When rock salt titanium(IV) carbide (Fm3̄m, no. 225) (uniaxial [110] strain of +0.5%) is calculated with HSE06, the density of states within about 0.2 eV of the Fermi level is 0.096 states/eV per atom, the energy relative to the unstrained cell is 0.355 meV/atom and the uniaxial stress, positive in tension is 2.390 GPa.
When B19 MoIr is calculated with LDA, the density of states within about 0.2 eV of the Fermi level is 0.674 states/eV per atom and the mean Fermi velocity is 5.745 10⁵ m/s.